Simulation summary

Within EAM (force field), Pd2Au7 (P-31m) is found to have a unit-cell volume of 148.3 Å³, a number of atoms in the cell of 9 and a volume per atom of 16.47 Å³.